DFT results

compound, symmetry, method, electronic heat capacity coefficient γ [mJ/(mol K²)]
V5Pd, No. 65, PBEsol+DMFT, 15.564
Ti2TaAl3, No. 65, PBEsol+DMFT, 10.308